DFT results

ZrNbMn$_{4}$ (space group R3m, rhombohedral) by r2SCAN => magnetisation μ$_{0M}$ 0.57 T, DOS spin polarization at E$_{F}$ 26 %
Cs$_{3}$MnF$_{6}$ (space group I4/mmm, tetragonal) by r²SCAN+U => magnetisation μ$_{0M}$ 0.22 T
Ag3FeBr2F6 (space group C2) by r²SCAN+U => magnetisation μ$_{0M}$ 0.17 T, DOS spin polarization at E$_{F}$ 99 %
Ni$_{2}$VGe (space group P4/mmm, tetragonal) by r2SCAN => magnetisation μ$_{0M}$ 0.59 T, DOS spin polarization at E$_{F}$ -7 %